Crystal & Symmetry & Functional & Small-sphere absorption in water over the 400–700 nm range [μm²/μm³] & Small-sphere absorption in water over the 700–1350 nm range [μm²/μm³] \\
\hline
BiAuPd$_{6}$Ba$_{2}$ & R$\bar{3}$ & r²SCAN & 22 & 6.8 \\
Zr$_{5}$Ge$_{3}$O & P6$_{3}$/mcm & r²SCAN & 12 & 6.2 \\
Au$_{3}$Pd$_{3}$Mg$_{2}$ & Pmmm & r²SCAN & 19 & 4.4 \\
Pd7AgTe2 & I4/mmm & r²SCAN & 19 & 5.3 \\
Tl$_{3}$Er & Pm$\bar{3}$m & r²SCAN & 15 & 2.6 \\
PdCs$_{2}$At$_{6}$ & Fm$\bar{3}$m & r²SCAN+rVV10 & 17 & 15 \\
Ga$_{6}$IrRhBa$_{2}$ & C2/m & r²SCAN & 13 & 3.9 \\
La$_{2}$SI$_{2}$ & R$\bar{3}$m & r²SCAN+rVV10 & 16 & 20 \\